First-principles data

| Compound | Space group | Case | Method | Electron effective mass [m_0] |
|---|---|---|---|---|
| RbCuSe₄ | P2₁2₁2₁ | - | r2SCAN+rVV10 | 0.74 |
| Ac₂O₃ | P3̄m1 | (0001)-plane biaxial strain: -3% | DFT (PBEsol) | 0.31 |
| LiAgGa₂Se₄ | I4̄ | - | DFT (r2SCAN) | 0.18 |
| Zn₃AsBr₃ | Pm | - | DFT (PBEsol) | 0.17 |